DFT results

[DFT (r2SCAN)] V3Ge5 (space group Pnna): avg. Bader charge (V) = 0.94 e, avg. Bader charge (Ge) = -0.57 e
[DFT (r2SCAN)] NbNiGe (space group Pnma): avg. Bader charge (Nb) = 1.12 e, avg. Bader charge (Ni) = -0.43 e, avg. Bader charge (Ge) = -0.69 e
[DFT (r2SCAN)] Zr2Se (space group Pnnm): avg. Bader charge (Zr) = 0.78 e, avg. Bader charge (Se) = -1.56 e
[r²SCAN+U] orthorhombic Cl1 K1 O3 Pu1 (space group Cmcm): avg. Bader charge (K) = 0.89 e, avg. Bader charge (Pu) = 2.70 e, avg. Bader charge (Cl) = -0.76 e, avg. Bader charge (O) = -0.94 e
[r²SCAN+rVV10] monoclinic Na3Bi2ScSe6 (sodium bismuth scandium selenide) (space group C2/m): avg. Bader charge (Na) = 0.86 e, avg. Bader charge (Bi) = 1.20 e, avg. Bader charge (Sc) = 1.83 e, avg. Bader charge (Se) = -1.13 e
[r²SCAN+U] monoclinic Ag2MgCoF6 (silver magnesium cobalt fluoride) (space group P21/c): avg. Bader charge (Ag) = 0.79 e, avg. Bader charge (Mg) = 1.79 e, avg. Bader charge (Co) = 1.55 e, avg. Bader charge (F) = -0.82 e
[r²SCAN+rVV10] monoclinic Mg3 Se1 Te2 (space group Cc): avg. Bader charge (Mg) = 1.62 e, avg. Bader charge (Te) = -1.60 e, avg. Bader charge (Se) = -1.66 e
[DFT (r2SCAN)] tetragonal ZrRhPd2 intermetallic (space group P4/mmm): avg. Bader charge (Zr) = 1.78 e, avg. Bader charge (Rh) = -0.63 e, avg. Bader charge (Pd) = -0.57 e
[DFT (r2SCAN)] tetragonal La2ScIr4Sb3 (lanthanum scandium iridium antimonide) (space group P-4m2): avg. Bader charge (La) = 1.59 e, avg. Bader charge (Sc) = 1.52 e, avg. Bader charge (Ir) = -1.28 e, avg. Bader charge (Sb) = 0.14 e
[DFT (r2SCAN)] tetragonal Ba1 Br2 Eu1 H2 (space group P4mm): avg. Bader charge (Ba) = 1.48 e, avg. Bader charge (Eu) = 1.51 e, avg. Bader charge (H) = -0.71 e, avg. Bader charge (Br) = -0.79 e
[DFT (r2SCAN)] monoclinic ordered ZnGa1.5Al0.5 (space group P21/m): avg. Bader charge (Zn) = -0.08 e, avg. Bader charge (Ga) = -0.27 e, avg. Bader charge (Al) = 0.98 e
[DFT (r2SCAN)] monoclinic Hf2CoSi2 (hafnium cobalt silicide) (space group C2/m): avg. Bader charge (Hf) = 1.47 e, avg. Bader charge (Co) = -0.82 e, avg. Bader charge (Si) = -1.06 e
[DFT (r2SCAN)] monoclinic Sr10Ca intermetallic (space group C2/m): avg. Bader charge (Sr) = 0.13 e, avg. Bader charge (Ca) = -1.26 e
[DFT (r2SCAN)] tetragonal Hf5Cu3 intermetallic (space group P4/mmm): avg. Bader charge (Cu) = -1.22 e
[DFT (r2SCAN)] tetragonal Ca2Rh4GaGe3 (calcium rhodium gallium germanide) (space group P-4m2): avg. Bader charge (Ca) = 1.44 e, avg. Bader charge (Rh) = -0.85 e, avg. Bader charge (Ga) = 0.37 e, avg. Bader charge (Ge) = 0.05 e
[DFT (r2SCAN)] monoclinic Ge2 Sb1 Sc6 Se3 (space group C2/m): avg. Bader charge (Sc) = 1.62 e, avg. Bader charge (Ge) = -1.91 e, avg. Bader charge (Sb) = -1.59 e, avg. Bader charge (Se) = -1.44 e
[r²SCAN+U] cubic ZnNpF6 (zinc neptunium fluoride) (space group Fm-3m): avg. Bader charge (Zn) = 1.58 e, avg. Bader charge (Np) = 2.84 e, avg. Bader charge (F) = -0.74 e
[DFT (r2SCAN)] tetragonal Ca6CuZn intermetallic (space group I4/mmm): avg. Bader charge (Ca) = 0.67 e, avg. Bader charge (Cu) = -1.96 e, avg. Bader charge (Zn) = -2.07 e
[DFT (r2SCAN)] cubic Mg2PdPt intermetallic (space group Fm-3m): avg. Bader charge (Mg) = 1.61 e, avg. Bader charge (Pd) = -1.18 e, avg. Bader charge (Pt) = -2.03 e
[r²SCAN+U] monoclinic Cs2K4Cu2O5 (cesium potassium copper oxide) (space group C2): avg. Bader charge (Cs) = 0.78 e, avg. Bader charge (K) = 0.80 e, avg. Bader charge (Cu) = 0.87 e, avg. Bader charge (O) = -1.30 e
[DFT (r2SCAN)] tetragonal VW7 intermetallic (space group P4/mmm): avg. Bader charge (V) = 0.89 e, avg. Bader charge (W) = -0.13 e
[DFT (r2SCAN)] TaNiIrAl (space group F-43m): avg. Bader charge (Ta) = 1.44 e, avg. Bader charge (Ni) = -0.57 e, avg. Bader charge (Ir) = -2.76 e, avg. Bader charge (Al) = 1.90 e
[r²SCAN+rVV10] orthorhombic FrPaZrTe5 (francium protactinium zirconium telluride) (space group Pmma): avg. Bader charge (Fr) = 0.79 e, avg. Bader charge (Pa) = 1.86 e, avg. Bader charge (Zr) = 1.57 e, avg. Bader charge (Te) = -0.84 e
[DFT (r2SCAN)] tetragonal Y2Pt3AuGe4 (yttrium platinum gold germanide) (space group P-4m2): avg. Bader charge (Y) = 1.82 e, avg. Bader charge (Pt) = -1.29 e, avg. Bader charge (Au) = -0.77 e, avg. Bader charge (Ge) = 0.25 e